Computed values

triclinic chromium(II) hydrazinium sulfate in P-1 by r2SCAN+rVV10 -> shear modulus μ 19.3 GPa, Young's modulus 50.8 GPa, Poisson ratio 0.31, density 2.42 g/cc, hydrostatic bulk modulus 43.8 GPa, universal anisotropy 1.8
tetragonal AgPt2Sc3 in P4/mmm by r²SCAN -> incompressibility 121 GPa
Hf2TiRu3 in P4/mmm by r²SCAN -> second-order elastic constant C11 416 GPa, second-order elastic constant C12 109 GPa, second-order elastic constant C13 115 GPa, second-order elastic constant C33 418 GPa, second-order elastic constant C44 85.4 GPa, second-order elastic constant C66 86.7 GPa
Sc4Cu2ZnGa in R-3m by r²SCAN -> second-order elastic constant C11 164 GPa, second-order elastic constant C12 60.3 GPa, second-order elastic constant C13 47.2 GPa, second-order elastic constant C33 171 GPa, second-order elastic constant C44 38.6 GPa, second-order elastic constant C14 -19.1 GPa
rhombohedral AtCsO6Sr2 in R3 by r2SCAN shifted to the HSE06 gap -> real part of the refractive index at 589 nm with the electric field perpendicular to c 1.90, real part of the refractive index for E ∥ c at 589 nm 1.89
monoclinic K3Se6Sm2Y in C2/m by r2SCAN+rVV10 -> b-axis hole effective mass 0.52 m_0, a-axis hole effective mass 0.52 m_0, m_h* (⊥ ab plane) 2.8 m_0
amorphous Hf0.57Al0.28Si0.15O1.86 by r²SCAN (remark: a learned potential made the glass) -> zero-frequency dielectric constant 12.827
monoclinic CsSe3Te in P2_1/c, Br replacing Se, Wyckoff 4e, x = 0.35, y = 0.01, z = 0.71 by r2SCAN+rVV10 with HSE06 band edges (remark: further charges may be stable) -> (+/-) charge transition level above the VBM 0.35 eV, (+/-) charge transition level below the CBM 0.95 eV
tetragonal lithium calcium germanate in I-42m, O vacancy defect by r2SCAN with HSE06 band edges (remark: further charges may be stable) -> unpaired-electron count n_unp at a net charge of +2 0.00, unpaired-electron count n_unp at a net charge of +1 1, unpaired-electron count n_unp at a net charge of 0 0.00
PbTe in P63/mmc, -1% uniaxial strain along [0001] by TASK -> strong-absorption onset (α = 10 μm⁻¹) 2.307 eV, reflectivity R(λ = 589 nm) 42.48 %, RI at 589 nm 4.741, imaginary part of the refractive index at 589 nm 0.116, RI at 193 nm 0.722, imaginary part of the refractive index at 193 nm 2.183 [expt.: unstrained PbTe (Fm-3m): refractive index = 5.64]
hexagonal In3RuSc2 in P6_3/mmc by r²SCAN -> color coordinate L* 78, CIE a* 0.00, yellowness (b*) 2, chroma in the CIE L*a*b* colour space 2
PtAgAu4 in Cmc21 by r²SCAN -> volume 17.1 Å^3/atom